DFT results

| Compound | Space group | Method | Calculated band gap [eV] |
|---|---|---|---|
| BaCeAu4Ge4 | P4mm | r²SCAN | 0.00 |